DFT-HSE06 predicts that an Al<sub>Ti</sub> center in tetragonal TiSnO<sub>4</sub> in I4<sub>1</sub>md (remark: further charges may be stable) has a transition level above valence band (0/-1) of 0.41 eV and a transition level below conduction band (0/-1) of 3.02 eV. DFT-r2SCAN gives Zr2MnFe in P4/mmm a reflectance (450 nm) of 47 %, a reflectance (550 nm) of 46 %, a reflectance (633 nm) of 47 % and a reflectance (650 nm) of 48 %. DFT-r2SCAN predicts that V3RhN in Pm-3m has a mean Bader basin volume (V) of 9.8 Å³, a mean Bader basin volume (Rh) of 20.8 Å³ and a mean Bader basin volume (N) of 9.2 Å³. DFT (LDA) predicts that Sc2CoSiGe in C2/m (remark: doubtful: it includes the strain energy of another functional's geometry) has a formation energy of -0.93 eV per atom. BEEF-vdW predicts that V6RuCo in Pm-3 has a density of states within about 0.2 eV of the Fermi level of 0.912 states/eV per atom. DFT-r2SCAN gives orthorhombic V<sub>2</sub>MoSi<sub>6</sub> in C222 a plasma frequency of 2.18 eV, a rms Fermi velocity of 2.50 ×10⁵ m/s, a resistivity times mean free path of 30.5 ×10⁻¹⁶ Ω m², a lowest plasma frequency of 1.61 eV, a highest plasma frequency of 2.93 eV and a resistivity times mean free path along best axis of 19.7 ×10⁻¹⁶ Ω m². r2SCAN with spin–orbit coupling gives monoclinic BaAl<sub>2</sub>TeO<sub>6</sub> in C2/c a valence spin splitting of 0.00 meV, a valence spin splitting coefficient α of 0.00 eV Å, a conduction spin splitting of 0.00 meV and a conduction spin splitting coefficient α of 0.00 eV Å. PBEsol with spin–orbit coupling predicts that LaPt2Zn2 in I4/mmm has a plasma energy (a) of 4.9 eV and a plasma energy (c) of 4.5 eV.